glassy Zr–Hf–La–O–N (29 at.% Zr, 3.5 at.% Hf, 2.1 at.% La, 60.2 at.% O and 5.2 at.% N); r2SCAN+rVV10 (remark: a learned potential made the glass); harmonic cV at 500 K: 0.488 J/(g K); harmonic cV at 600 K: 0.503 J/(g K)
AgSn₂Sb (space group R3̄m); r²SCAN; product of resistivity and electron mean free path in the ab plane: 12.30 10⁻¹⁶ Ω m²; (ρλ)_c: 10.89 10⁻¹⁶ Ω m²
Tl3Nd2NpS6 (space group C2/m); r2SCAN+rVV10 (remark: 4f levels left out); energy above the ground-state hull: 0.0 meV per atom; calculated density: 6.71 g cm⁻³; net magnetic moment excluding 4f moments: 0.00 μB per formula unit
TiTaWIr (space group F4̄3m); r²SCAN; L* value: 84; CIELAB a* (+ red, − green): 2; b* value: 4; CIELAB chroma C*: 4
MgSbF₅ (space group P2₁/c), (102̄) surface plane; r²SCAN; surface energy: 0.32 J/m^2
FePt (space group I41/amd); r²SCAN; average QTAIM charge of Fe: 0.77 e; average QTAIM charge of Pt: -0.77 e
KLaTeS (space group R3m); r2SCAN+rVV10; energy above the ground-state hull: 27 meV per atom; cohesion energy: 4.63 eV/atom; calculated density: 4.22 g cm⁻³; energy of formation including the spin-orbit interaction: -1.945 eV/atom
Sc₂Fe₂C₃ (space group C2/m); r²SCAN; average QTAIM charge of Sc: 1.67 e; average QTAIM charge of Fe: 0.65 e; average QTAIM charge of C: -1.55 e
Ag₄CoF₇ (space group P1̄); r2SCAN+U; average cobalt spin moment with its induced spin polarisation included: 4 μ_B
LaCoNiSi₂ (space group I4̄m2); r²SCAN; incompressibility: 121 GPa
α-W(111) covered by orthorhombic Ni₃B(010); r2SCAN+rVV10; work of interfacial separation: 5.74 J/m^2; minimum interfacial distance: 2.33 Å; contact potential: 0.114 eV
Y₄SiTe₃ (space group Cmmm); r2SCAN+rVV10; product of resistivity and electron mean free path along the least favourable axis: 26.6 ×10⁻¹⁶ Ω m²
Hf₃AlC (space group Cmcm); r²SCAN; formation energy: -0.68 eV/atom
Li₂PdBr₆ (space group P3̄1m), two-dimensional structure, layer count 3; r²SCAN; CBM depth below vacuum: 5.88 eV
Sc₆As₂PSb₃ (space group C2/m); MACE-MPA-0 (machine-learned potential); lowest optical-branch frequency at the BZ center (negative for an imaginary mode): 77.73 cm^-1
NaBa₂AcSe₄ (space group P2/m); r2SCAN+rVV10; energy above the ground-state hull: 32 meV per atom; cohesion energy: 4.69 eV/atom; calculated density: 5.27 g cm⁻³; energy of formation including the spin-orbit interaction: -2.164 eV/atom